First-principles data

AuCuPd2 (R-3m) was studied in r²SCAN, where its average QTAIM atomic volume of Pd equals 15.5 Å³, its average QTAIM atomic volume of Cu equals 11.7 Å³ and its average QTAIM atomic volume of Au equals 16.7 Å³.
Within r²SCAN+rVV10, Sr3AsP (C2/c) is found to have an average QTAIM atomic volume of Sr of 23.0 Å³, an average QTAIM atomic volume of As of 53.0 Å³ and an average QTAIM atomic volume of P of 49.4 Å³.
Tl3Ca2US6 (C2/m) was studied in r²SCAN+rVV10, where its average QTAIM atomic volume of Tl equals 29.6 Å³, its average QTAIM atomic volume of Ca equals 13.4 Å³, its average QTAIM atomic volume of U equals 18.3 Å³ and its average QTAIM atomic volume of S equals 29.7 Å³.
ThCe2S5 (Pnma) was studied in r²SCAN, where its average QTAIM atomic volume of Ce equals 20.1 Å³, its average QTAIM atomic volume of Th equals 19.9 Å³ and its average QTAIM atomic volume of S equals 26.3 Å³.
SrBa2Na4As4 (Immm) was studied in r²SCAN+rVV10, where its average QTAIM atomic volume of Na equals 9.5 Å³, its average QTAIM atomic volume of Ba equals 29.4 Å³, its average QTAIM atomic volume of Sr equals 22.6 Å³ and its average QTAIM atomic volume of As equals 43.4 Å³.
Within r²SCAN, Sc2PSe (R-3m) is found to have an average QTAIM atomic volume of Sc of 10.9 Å³, an average QTAIM atomic volume of P of 27.4 Å³ and an average QTAIM atomic volume of Se of 29.1 Å³.
C9H10ClFO2S (P-1) was studied in r²SCAN+rVV10, where its average QTAIM atomic volume of C equals 9.6 Å³, its average QTAIM atomic volume of H equals 5.8 Å³, its average QTAIM atomic volume of O equals 17.2 Å³, its average QTAIM atomic volume of S equals 16.4 Å³, its average QTAIM atomic volume of Cl equals 29.0 Å³ and its average QTAIM atomic volume of F equals 16.5 Å³.
Within r²SCAN, CaIn4 (Imma) is found to have an average QTAIM atomic volume of Ca of 15.1 Å³ and an average QTAIM atomic volume of In of 28.8 Å³.
MnY2B10 (Pbam) was studied in r²SCAN, where its average QTAIM atomic volume of Y equals 14.1 Å³, its average QTAIM atomic volume of Mn equals 10.7 Å³ and its average QTAIM atomic volume of B equals 9.1 Å³.
Pt3PdMo2 (Pmm2) was studied in r²SCAN, where its average QTAIM atomic volume of Mo equals 12.8 Å³, its average QTAIM atomic volume of Pd equals 14.7 Å³ and its average QTAIM atomic volume of Pt equals 16.6 Å³.
Within r²SCAN, Ni8Fe2Ge (C2/m) is found to have an average QTAIM atomic volume of Fe of 10.3 Å³, an average QTAIM atomic volume of Ni of 11.0 Å³ and an average QTAIM atomic volume of Ge of 12.8 Å³.
Within r²SCAN, Sn6CaSr (P4/mmm) is found to have an average QTAIM atomic volume of Sr of 18.8 Å³, an average QTAIM atomic volume of Ca of 14.5 Å³ and an average QTAIM atomic volume of Sn of 31.2 Å³.
Within r²SCAN, Sc2Hf6Zr (C2/m) is found to have an average QTAIM atomic volume of Sc of 14.3 Å³, an average QTAIM atomic volume of Hf of 25.6 Å³ and an average QTAIM atomic volume of Zr of 24.1 Å³.
NiLa2Sr (C2/m) was studied in r²SCAN, where its average QTAIM atomic volume of Sr equals 43.8 Å³, its average QTAIM atomic volume of La equals 40.3 Å³ and its average QTAIM atomic volume of Ni equals 26.9 Å³.
Ga2AgMg5 (Pbam) was studied in r²SCAN, where its average QTAIM atomic volume of Mg equals 7.4 Å³, its average QTAIM atomic volume of Ag equals 38.3 Å³ and its average QTAIM atomic volume of Ga equals 39.5 Å³.
Within r²SCAN+U+rVV10, VSnPbCl6 (P-31c) is found to have an average QTAIM atomic volume of Pb of 24.1 Å³, an average QTAIM atomic volume of Sn of 22.8 Å³, an average QTAIM atomic volume of V of 11.5 Å³ and an average QTAIM atomic volume of Cl of 30.8 Å³.
Within r²SCAN, CoZr4C2 (Cmcm) is found to have an average QTAIM atomic volume of Zr of 14.3 Å³, an average QTAIM atomic volume of Co of 22.7 Å³ and an average QTAIM atomic volume of C of 15.0 Å³.
Li2Ti2P3O12 (Pbcn) was studied in r²SCAN+U, where its average QTAIM atomic volume of Li equals 3.2 Å³, its average QTAIM atomic volume of Ti equals 7.4 Å³, its average QTAIM atomic volume of P equals 2.8 Å³ and its average QTAIM atomic volume of O equals 16.2 Å³.
Within r²SCAN, Fr2NaMnH6 (P-3m1) is found to have an average QTAIM atomic volume of Fr of 46.7 Å³, an average QTAIM atomic volume of Na of 10.2 Å³, an average QTAIM atomic volume of Mn of 11.3 Å³ and an average QTAIM atomic volume of H of 13.2 Å³.
ThRbTe2Br (P21/m) was studied in r²SCAN+rVV10, where its average QTAIM atomic volume of Rb equals 29.4 Å³, its average QTAIM atomic volume of Th equals 23.7 Å³, its average QTAIM atomic volume of Te equals 50.9 Å³ and its average QTAIM atomic volume of Br equals 45.3 Å³.
Within r²SCAN, Ga2Pd5Zr (I4/mmm) is found to have an average QTAIM atomic volume of Zr of 12.8 Å³, an average QTAIM atomic volume of Pd of 17.0 Å³ and an average QTAIM atomic volume of Ga of 11.8 Å³.
Zn6RuNiSr2 (R-3m) was studied in r²SCAN, where its average QTAIM atomic volume of Sr equals 20.4 Å³, its average QTAIM atomic volume of Ni equals 16.7 Å³, its average QTAIM atomic volume of Ru equals 25.1 Å³ and its average QTAIM atomic volume of Zn equals 19.9 Å³.
Within r²SCAN, AuGeS (Pca21) is found to have an average QTAIM atomic volume of Au of 21.4 Å³, an average QTAIM atomic volume of Ge of 16.4 Å³ and an average QTAIM atomic volume of S of 21.3 Å³.
Within r²SCAN, Co2Y7Se2 (Imm2) is found to have an average QTAIM atomic volume of Y of 20.3 Å³, an average QTAIM atomic volume of Co of 33.8 Å³ and an average QTAIM atomic volume of Se of 32.1 Å³.